Simulation summary

Task: estimate the r2SCAN result for Ba(SCN)2 [C2/c].
Answer: density 2.75 g/cm³, energy above competing phases 135 meV/atom and cohesive energy 5.27 eV/atom

Q: What does r²SCAN+rVV10 give for BiRuF7 [P2_1]?
A: The density is 5.63 g/cm³, the energy above competing phases is -3 meV/atom and the cohesive energy is 3.99 eV/atom.

Q: What does r²SCAN+rVV10 give for glassy Se-As-In (26 at.% As and 17 at.% In, balance Se) (remark: a learned potential made the glass)?
A: The density is 4.97 g/cm³.

Q: What does r2SCAN give for Sc2HfZr3Al6 [C2]?
A: The density is 5.093 g/cm³, the mean distance to the nearest neighbour is 2.966 Å, the lattice constant a is 9.370 Å, the lattice constant b is 12.85 Å, the lattice constant c is 8.572 Å and the β of the conventional cell is 117.2 °.

Task: estimate the r²SCAN+rVV10 result for amorphous Ge20Si20Te60 (remark: a learned potential made the glass).
Answer: density 4.744 g/cm³, Young's modulus 20.455 GPa, mean coordination 2.777, mean bond length 2.587 Å and formation energy 0.037 eV/atom

Task: estimate the PBEsol result for Sr3As2 [P-3m1].
Answer: density 4.343 g/cm³, mean distance to the nearest neighbour 3.130 Å, lattice constant a 5.206 Å, lattice constant c 6.722 Å and mean distance from the As site to its 8 nearest neighbours 3.245 Å

Q: What does r2SCAN give for AlTaN2 [P63mc]?
A: The density is 9.25 g/cm³, the energy above competing phases is 274 meV/atom and the cohesive energy is 6.49 eV/atom.

Q: What does r²SCAN+rVV10 give for ZnWN2 [P6_3mc]?
A: The density is 10.99 g/cm³, the energy above competing phases is -5 meV/atom and the cohesive energy is 5.41 eV/atom.

Q: What does r2SCAN give for Mg4Zr13O30 [P-1]?
A: The density is 5.37 g/cm³, the energy above competing phases is 59 meV/atom and the cohesive energy is 7.07 eV/atom.

Q: What does r2SCAN give for Nb2Pt5Al [Pmmm]?
A: The density is 15.75 g/cm³, the mean distance to the nearest neighbour is 2.780 Å, the lattice constant a is 3.952 Å, the lattice constant b is 3.987 Å, the lattice constant c is 7.950 Å and the mean distance from the Pt site to its 12 nearest neighbours is 2.809 Å.

Q: What does r²SCAN+rVV10 give for amorphous Hf58Si25Nb17 oxide (remark: a learned potential made the glass)?
A: The density is 6.53 g/cm³.

Q: What does r2SCAN give for Pt3Ge [I4/mcm]?
A: The density is 17.88 g/cm³, the energy above competing phases is 13 meV/atom, the cohesive energy is 5.54 eV/atom and the states at Fermi level is 0.17 per eV per atom.

Q: What does r²SCAN+U give for CuBe2CoO4 [P6_3/mmc]?
A: The density is 5.11 g/cm³ and the energy above competing phases is 18 meV/atom.

Q: What does r2SCAN give for Sc2SbS [R3m]?
A: The density is 4.611 g/cm³, the mean distance to the nearest neighbour is 2.769 Å, the lattice constant a is 3.830 Å, the lattice constant c is 20.73 Å and the mean distance from the S site to its 6 nearest neighbours is 2.754 Å.

Task: estimate the r²SCAN+rVV10 result for glassy aluminum phosphorus boron oxide (P/(Al+P+B) = 0.25, B/(Al+P+B) = 0.11) (remark: a learned potential made the glass).
Answer: density 2.80 g/cm³

Task: estimate the r2SCAN result for Ti3WN6 [Fdd2].
Answer: density 6.13 g/cm³ and cohesive energy 6.21 eV/atom

Task: estimate the r2SCAN result for Pr7Ni3 [P6_3mc].
Answer: density 6.96 g/cm³, energy above competing phases 6 meV/atom and states at Fermi level 1.00 per eV per atom

Q: What does r²SCAN+rVV10 give for glassy aluminum titanium oxide (Ti/(Al+Ti) = 0.42) (remark: a learned potential made the glass)?
A: The density is 3.52 g/cm³.

Task: estimate the r²SCAN+rVV10 result for glassy silicon titanium aluminum phosphorus oxide (Ti/(Si+Ti+Al+P) = 0.15, Al/(Si+Ti+Al+P) = 0.1, P/(Si+Ti+Al+P) = 0.08) (remark: a learned potential made the glass).
Answer: density 2.437 g/cm³, Young's modulus 65.497 GPa, mean coordination of the cations 4.095, mean bond length 1.662 Å and formation energy -2.961 eV/atom

Q: What does r²SCAN+U give for La2MnVO6 [P21/c]?
A: The density is 6.38 g/cm³.

Task: estimate the r2SCAN result for Cs2RuO4 [Pnma].
Answer: density 4.51 g/cm³, energy above competing phases -60 meV/atom and cohesive energy 4.22 eV/atom

Task: estimate the r2SCAN result for CoRu6In [P4/mmm].
Answer: density 11.54 g/cm³, energy above competing phases 274 meV/atom, cohesive energy 5.38 eV/atom and states at Fermi level 1.14 per eV per atom

Q: What does r²SCAN+rVV10 give for Cu2CTe3 [C2/m]?
A: The density is 6.25 g/cm³, the energy above competing phases is 23 meV/atom, the cohesive energy is 3.94 eV/atom and the states at Fermi level is 0.29 per eV per atom.

Task: estimate the r2SCAN result for Cu15O12(AsO4)2 [P-1].
Answer: density 5.96 g/cm³ and energy above competing phases 32 meV/atom